Computed values

formula, symmetry, functional, remark, result
AlKSbH, "R3m, #160", DFT (r2SCAN), -, unit-cell volume (hexagonal axes) 313.6 Å³; number of atoms in the cell 12; volume per atom 26.13 Å³
C10Br8, "P21/c, #14", r2SCAN+D4, doubtful: it relaxed to a cell whose proportions differ from the given one's by over 8%, unit-cell volume (36 atoms) 762.9 Å³
Ru5V2W, "Fmm2, #42", DFT (r2SCAN), -, cell volume 442.9 Å³; number of atoms in the cell 32
Bi2Zr6O15, P-1, DFT-PBEsol, -, unit cell volume (46 atoms) 591.1 Å³
PbGe3C, "Imm2, #44", MACE-MPA-0 (machine-learned potential), -, unit cell volume 405.0 Å³; number of atoms in the cell 20; volume per atom 20.25 Å³
Bi2PbO4, "R-3m, #166", optB86b-vdW, -, "volume of the conventional unit cell (hexagonal axes, Z = 3) 412.9 Å³"
Nb2O3(SO4)2, R32, r2SCAN+rVV10, -, "unit cell volume (hexagonal axes, Z = 3) 581.4 Å³"
RbAs, P212121, hybrid DFT (HSE06), -, unit-cell volume 567.7 Å³; number of formula units Z 8